First-principles data

DFT-r2SCAN gives Ga4AlP5 in I-4m2 a unit cell volume of 406.4 Å³ and a number of formula units Z of 2.
DFT-r2SCAN gives triclinic Mn<sub>2</sub>VS<sub>4</sub> in No. 2 a unit cell volume (14 atoms) of 247.5 Å³ and a volume per atom of 17.68 Å³.
DFT-r2SCAN gives tetragonal NaAg<sub>2</sub>Cl<sub>3</sub> in No. 139 a volume of the unit cell (Z = 2) of 258.2 Å³.
DFT-PBEsol predicts that Mn2AlGa in P4/mmm has a volume of the unit cell (4 atoms) of 50.94 Å³.
DFT-PBEsol predicts that orthorhombic barium tetratitanate (BaTi<sub>4</sub>O<sub>9</sub>) in No. 59 has a unit cell volume of 345.3 Å³ and a number of formula units Z of 2.
DFT-PBEsol predicts that hexagonal Hf<sub>4</sub>GeC<sub>2</sub>Bi in No. 187 has a cell volume V of 132.9 Å³ and a number of formula units Z of 1.
DFT-PBEsol gives hexagonal zirconium digermanide (ZrGe<sub>2</sub>) in No. 180 a unit cell volume of 158.9 Å³, a number of atoms in the cell of 9 and a volume per atom of 17.66 Å³.
DFT-r2SCAN gives monoclinic Pt<sub>2</sub>InGa in No. 11 a volume of the unit cell of 146.4 Å³ and a number of formula units Z of 2.
DFT-r2SCAN gives AgInS2 in R-3m a unit cell volume (hexagonal axes) of 239.4 Å³ and a number of atoms in the cell of 12.
DFT-r2SCAN predicts that monoclinic gold(III) phosphate (AuPO<sub>4</sub>) in No. 15 has a unit cell volume (24 atoms) of 340.1 Å³.
DFT-r2SCAN gives MgGa6GeP8 in I-42m a volume of the unit cell of 661.4 Å³ and a number of formula units Z of 2.
DFT-PBEsol gives V6Zn2CSe in P4/mmm a volume of the unit cell (10 atoms) of 147.7 Å³.